First-principles data

[DFT (r2SCAN)] tetragonal Rh₂TlAs₂ [I4/mmm]: cell volume V = 213.5 Å³, number of formula units Z = 2
[SevenNet-l3i5 (machine-learned potential)] monoclinic PtIrCu₂Al₆ [Cm]: cell volume V = 311.0 Å³, number of atoms in the cell = 20
[EAM (force field)] orthorhombic NiMo₅ [Cmmm]: volume of the conventional unit cell (Z = 2) = 181.9 Å³, volume per atom = 15.16 Å³
[DFT-PBEsol] monoclinic Y₈CoCu₃S₄ [Cm]: unit cell volume (32 atoms) = 656.4 Å³